Calculated properties

formula & symmetry & system & functional & remark & result \\
\hline
RbZn4SbTe3O16 & P2/m & - & DFT-r2SCAN & - & heat of formation -1.37 eV/atom \\
PtCu3Zn6 & P21/m & - & DFT-r2SCAN & - & Pt 5d partial density of states at the Fermi level per eV per Pt atom 0.25; Cu 3d partial density of states at the Fermi level per eV per Cu atom 0.069; Zn 3d partial density of states at the Fermi level per eV per Zn atom 0.007 \\
orthorhombic Hf$_{2}$TaC$_{2}$N & Imm2, orthorhombic & - & PET-MAD-S 1.6 (machine-learned potential) & - & atomic volume 11.8 Å³/atom \\
orthorhombic Dy$_{2}$Ru$_{2}$Sn & Immm, orthorhombic & - & DFT-r2SCAN & - & heat of formation -0.53 eV/atom \\
orthorhombic MgNi$_{14}$Cu & Amm2, orthorhombic & - & DFT-r2SCAN & - & average Bader volume per Mg atom 4.6 Å3; average Bader volume per Ni atom 11.2 Å3; average Bader volume per Cu atom 11.9 Å3 \\
sodium gallium telluride NaGaTe2 & #26 & - & DFT-r2SCAN & without LO-TO splitting & ω$_{max}$(Γ) 230 cm^-1 \\
scheelite-type YVO4 & I41/a & Zr on Y's site & r2SCAN with HSE06 band edges & further charges may be stable & zero-phonon line for hole capture in charge state 0 3.37 eV; relaxation energy for hole capture in charge state 0 0.82 eV; ⟨ħω⟩ (h⁺ capture, initial q = 0) 82 meV; S (Huang–Rhys, lower bound) for h⁺ capture at q = 0 10.0; classical barrier for nonradiative hole capture in charge state 0 1.99 eV; free-to-bound emission peak (radiative hole capture, initial q = 0) 2.55 eV \\
Mg2B2O5 & P-1 & (10-1) surface, ending in O over Mg & DFT-r2SCAN & - & surface relaxation Δz of the outer O atoms (relative to the slab center, outward positive) 0.06 Å \\
hexagonal perovskite Ba$_{5}$Ta$_{4}$O$_{15}$ & - & - & r2SCAN with HSE06 band edges & only lower bounds & p-type limit of E$_{F}$ − E$_{V}$ 1.29 eV; n-type pinning energy below the conduction band minimum 0.07 eV \\
orthorhombic La$_{3}$AsS$_{6}$ & Cmc2$_{1}$, orthorhombic & - & r2SCAN+rVV10 & - & stiffness coefficient c$_{11}$ 93.4 GPa; stiffness coefficient c$_{12}$ 36.3 GPa; stiffness coefficient c$_{13}$ 27.2 GPa; stiffness coefficient c$_{22}$ 85.3 GPa; stiffness coefficient c$_{23}$ 27.2 GPa; stiffness coefficient c$_{33}$ 67.8 GPa \\
La4RuTe3 & P2/c & - & r2SCAN+rVV10 & - & mass density 6.56 g cm⁻³ \\
cubic HfNbMoAl & F$\bar{4}$3m, cubic & - & DFT-r2SCAN & - & heat of formation -0.23 eV/atom \\
monoclinic Ag$_{5}$Al & C2/m, monoclinic & - & DFT-r2SCAN & - & stiffness coefficient c$_{44}$ 21.7 GPa; stiffness coefficient c$_{55}$ 24.9 GPa; stiffness coefficient c$_{66}$ 35.4 GPa; stiffness coefficient c$_{15}$ 16.8 GPa; stiffness coefficient c$_{25}$ -18.1 GPa; stiffness coefficient c$_{35}$ 2.0 GPa \\
tetragonal zinc tetraphosphide & P4$_{1}$2$_{1}$2, tetragonal & - & r2SCAN + SOC & The undoped crystal's own electrons and holes change the coefficient by 10 μV/K or more up to 10¹⁸ per cm³ at 900 K, and the second set's often at heavier doping and lower temperature too. Those values hang on the gap, and on giving electrons and holes the same relaxation time. r2SCAN usually makes a gap too narrow. HSE06 gives these bands a gap of 1.55 eV & number density of carriers of each sign without doping at 600 K 7.8e+15 per cm³; number density of carriers of each sign without doping at 900 K 5.5e+17 per cm³ \\
triclinic FeNbF$_{6}$ & P$\bar{1}$, triclinic & - & r2SCAN+U & - & nearest-neighbour bond length d(Nb–F) 1.97 Å; nearest-neighbour bond length d(Fe–F) 2.00 Å \\
monoclinic Na$_{3}$Th$_{2}$NpN$_{6}$ & C2/m, monoclinic & - & DFT-r2SCAN & - & electron density-of-states effective mass 19 m_0; effective DOS N$_{c}$ (T = 300 K) 2.1e+21 per cm³; energy difference between the first and second conduction bands 0.36 eV; effective mass of holes 1.4 m_0; valence-band density-of-states effective mass 2.8 m_0; valence band effective density of states N$_{v}$ at 300 K 1.1e+20 per cm³ \\
Ba2Ga3Al6 & P-62m & - & DFT-r2SCAN & - & real part ε$_{1}$ of the complex permittivity for 633 nm light 3.5; optical dielectric constant (imaginary part, 633 nm) 37 \\
monoclinic RbTlMgI$_{4}$ & P2$_{1}$/m, monoclinic & - & r2SCAN+rVV10 & - & heat of formation -1.20 eV/atom \\
hexagonal Hf$_{3}$Cu$_{4}$Si$_{2}$ & P$\bar{6}$2m, hexagonal & - & DFT-PBEsol & - & bulk modulus 163 GPa \\
Sr2PtGa3 & Pmm2 & - & DFT-r2SCAN & - & imaginary dielectric function ε$_{2}$ (interband only) at 0.5 eV 52; imaginary dielectric function ε$_{2}$ (interband only) at 0.75 eV 30; imaginary dielectric function ε$_{2}$ (interband only) at 1 eV 23; imaginary dielectric function ε$_{2}$ (interband only) at 1.25 eV 25; imaginary dielectric function ε$_{2}$ (interband only) at 1.5 eV 16; imaginary dielectric function ε$_{2}$ (interband only) at 2 eV 11 \\
hexagonal hafnium monosulfide & P6$_{3}$/mmc, hexagonal & - & OFR2 & - & N(E) within ~0.2 eV of E$_{F}$ 0.285 states/eV per atom; ⟨v$_{F}$⟩ 5.186 10⁵ m/s \\
monoclinic Pt$_{3}$Se$_{2}$ & P2$_{1}$/c, monoclinic & - & r2SCAN+rVV10 & - & net spin moment 0.00 μ_B/atom \\
HgSn3SbAs & P21/m & - & r2SCAN+rVV10 & - & 4p orbital population per As atom (occupied states) 3.5; As 4p-band center vs. E$_{F}$ (occupied states) -3.39 eV \\
Rb3Ca2HgF9 & P-3m1 & - & DFT-r2SCAN & - & r2SCAN band gap without spin-orbit coupling 4.34 eV \\